DFT results

Ti2V4In3C3 (space group C2/c) | r²SCAN | energy above hull 1 meV/atom | cohesive energy 5.40 eV/atom | states at Fermi level 0.59 per eV per atom | unenhanced Sommerfeld coefficient 16.7 mJ/(mol K²) | density 6.80 g/cm³
orthorhombic MgNiGa (space group #74) | r²SCAN | energy above hull 15 meV/atom | cohesive energy 3.44 eV/atom | states at Fermi level 0.29 per eV per atom | unenhanced Sommerfeld coefficient 2.07 mJ/(mol K²) | density 5.87 g/cm³
Zr6RuPt (space group I4/mmm) | r²SCAN | energy above hull 82 meV/atom | cohesive energy 6.18 eV/atom | states at Fermi level 1.01 per eV per atom | unenhanced Sommerfeld coefficient 19.04 mJ/(mol K²) | density 8.57 g/cm³ | formation energy with spin-orbit coupling -0.410 eV/atom
orthorhombic Cr₃P₄ (space group #71) | PBEsol+DMFT | electronic heat capacity coefficient γ 11.193 mJ/(mol K²)
orthorhombic Nb₂VCN₂ (space group #38) | PBEsol+DMFT | electronic heat capacity coefficient γ 8.508 mJ/(mol K²)
orthorhombic ordered Ca₀.₅Ba₀.₅TiO₃ (space group #38) | GGA-PBEsol | lowest optical phonon at the zone centre (negative if imaginary) 98.39 cm⁻¹ | mean electronic relative permittivity 5.561 | heat capacity at constant pressure at 300 K 99.45 J/(mol K) | entropy at 298.15 K 103.70 J/(mol K) | long-wavelength refractive index (mean over directions) 2.358
orthorhombic Ba₂Cu₃Zn (space group #69) | r²SCAN | energy above hull 66 meV/atom | cohesive energy 2.90 eV/atom | states at Fermi level 0.64 per eV per atom | unenhanced Sommerfeld coefficient 9.06 mJ/(mol K²) | density 5.76 g/cm³
rhombohedral Bi₂Sb₂S₃ (space group #166) | r²SCAN+rVV10 | isochoric heat capacity (50 K) 74.9 J/(mol K) | isochoric heat capacity (100 K) 127.4 J/(mol K) | isochoric heat capacity (200 K) 159.6 J/(mol K) | isochoric heat capacity (298 K) 167.3 J/(mol K) | isochoric heat capacity (600 K) 172.9 J/(mol K) | isochoric heat capacity (1000 K) 173.6 J/(mol K)
tetragonal Ba₂Mg₄AgIn₃ (space group #115) | r²SCAN | energy above hull 62 meV/atom | cohesive energy 2.42 eV/atom | states at Fermi level 0.47 per eV per atom | unenhanced Sommerfeld coefficient 11.2 mJ/(mol K²) | density 4.68 g/cm³
orthorhombic PtRh₂Te₂ (space group #72) | r²SCAN | energy above hull 67 meV/atom | cohesive energy 4.48 eV/atom | states at Fermi level 0.30 per eV per atom | unenhanced Sommerfeld coefficient 3.50 mJ/(mol K²) | density 11.58 g/cm³ | formation energy with spin-orbit coupling -0.230 eV/atom
MnAg2Au (space group I4/mmm) | r²SCAN | energy above hull 71 meV/atom | cohesive energy 3.20 eV/atom | states at Fermi level 0.31 per eV per atom | unenhanced Sommerfeld coefficient 2.92 mJ/(mol K²) | density 11.49 g/cm³ | formation energy with spin-orbit coupling -0.108 eV/atom
monoclinic Cu₂ZnSiTe₂S₂ (space group #5) | r²SCAN | isochoric heat capacity (50 K) 63.2 J/(mol K) | isochoric heat capacity (100 K) 120.0 J/(mol K) | isochoric heat capacity (200 K) 167.2 J/(mol K) | isochoric heat capacity (298 K) 183.2 J/(mol K) | isochoric heat capacity (600 K) 195.2 J/(mol K) | isochoric heat capacity (1000 K) 197.6 J/(mol K)
orthorhombic PtGe₂ (space group #58) | r²SCAN, quasi-harmonic to first order, at constant pressure, with the electrons' part, if any | heat capacity at constant pressure at 300 K by r2SCAN 74.1 J/(mol K)
orthorhombic ordered Hg₀.₅Cd₀.₅S₀.₅Se₀.₅ (space group #25) | r²SCAN | lowest optical phonon at the zone centre (negative if imaginary) 25.49 cm⁻¹ | mean linear thermal expansion coefficient at 300 K 2.820 10⁻⁶/K | mean Grüneisen parameter at 300 K 0.325 | heat capacity at constant pressure at 300 K 47.62 J/(mol K) | entropy at 298.15 K 87.86 J/(mol K)
cubic CrGe (space group #198) | r²SCAN | volume at 300 K 15.00 Å³/atom | density at 300 K 6.90 g/cm³ | static bulk modulus 75 GPa | bulk modulus at 0 K 72 GPa | bulk modulus at 300 K 69 GPa | heat capacity at constant pressure at 300 K 49.2 J/(mol K)
Ni4Pt5 (space group I4/mmm) | r²SCAN | energy above hull 41 meV/atom | cohesive energy 5.31 eV/atom | states at Fermi level 1.19 per eV per atom | unenhanced Sommerfeld coefficient 25.11 mJ/(mol K²) | density 16.61 g/cm³ | formation energy with spin-orbit coupling -0.079 eV/atom
tetragonal Fe₇CuAl₁₄ (space group #123), double counting: fixed, bands: r2scan, kelvin: 600 | r²SCAN+DMFT at 600 K with a fixed double counting | magnetic ions' share of the states at the poorer edge of the gap by DMFT, taken as 0 if there is no gap or a wide band sets it 0.00 % | electronic heat capacity coefficient by DMFT 4 mJ/(mol K²)
monoclinic NiS₂ (space group #14) | r²SCAN+rVV10 | energy above hull 109 meV/atom | cohesive energy 4.04 eV/atom | states at Fermi level 0.05 per eV per atom | unenhanced Sommerfeld coefficient 0.33 mJ/(mol K²) | density 4.13 g/cm³; vs expt.: NiS2 (vaesite, Pa-3): density = 4.45 g/cm³ (calculated from X-ray cell)
HgMoIr2 (space group P4/mmm) | PBEsol+DMFT | electronic heat capacity coefficient γ 5.376 mJ/(mol K²)
LaY2Pd (space group Cmcm) | r²SCAN | energy above hull 34 meV/atom | cohesive energy 4.50 eV/atom | states at Fermi level 0.92 per eV per atom | unenhanced Sommerfeld coefficient 8.64 mJ/(mol K²) | density 5.89 g/cm³
orthorhombic TiMoPtAl₃ (space group #38) | PBEsol+DMFT | electronic heat capacity coefficient γ 4.164 mJ/(mol K²)
tetragonal Co₄Cu₅ (space group #139) | PBEsol+DMFT | electronic heat capacity coefficient γ 172.08 mJ/(mol K²)
triclinic Cr₂SnV₃(PO₄)₆ (space group #1) | r²SCAN+U | energy above hull 67 meV/atom | states at Fermi level 0.27 per eV per atom | unenhanced Sommerfeld coefficient 22.3 mJ/(mol K²) | density 3.57 g/cm³ | formation energy with spin-orbit coupling -2.415 eV/atom
monoclinic Gd₃BiO₃ (space group #12) | r²SCAN | isochoric heat capacity (50 K) 53.2 J/(mol K) | isochoric heat capacity (100 K) 95.2 J/(mol K) | isochoric heat capacity (200 K) 137.9 J/(mol K) | isochoric heat capacity (298 K) 154.7 J/(mol K) | isochoric heat capacity (600 K) 169.4 J/(mol K) | isochoric heat capacity (1000 K) 172.9 J/(mol K)